| formula | space group | theory | remark | result |
|---|---|---|---|---|
| half-Heusler DyPtSb | - | PET-OMat-S (machine-learned potential) | - | cell volume V (12 atoms) 288.9 Å³ |
| orthorhombic LiAg7Cr8Zr8S32 | No. 42 | r2SCAN meta-GGA | - | unit cell volume 4590 Å³; number of formula units Z 4 |
| rhombohedral NaInO2 (sodium indium oxide) | No. 166 | DFT (PBEsol) | - | unit cell volume (hexagonal axes) 182.2 Å³; number of formula units Z 3 |
| monoclinic C4H9Sb7 | No. 11 | r2SCAN+D3(BJ) | doubtful: the cells may differ in a second way, such as a distortion that only some of them made, so their differences needn't come from the stated change | unit-cell volume (Z = 2) 732.4 Å³ |
| M'-YTaO4 | No. 13 | MS2 | - | unit cell volume 146.8 Å³; number of atoms in the cell 12 |
| BaCrS3 | Cm | r2SCAN meta-GGA | - | cell volume V 446.8 Å³; number of formula units Z 4 |
| hexagonal Rb2Sc2HfO6 (rubidium scandium hafnium oxide) | No. 193 | r2SCAN meta-GGA | - | unit-cell volume 350.9 Å³; number of atoms in the cell 22; volume per atom 15.95 Å³ |
| orthorhombic K2BaHgSb2 (potassium barium mercury antimonide) | No. 26 | r2SCAN+rVV10 | - | cell volume (12 atoms) 421.1 Å³ |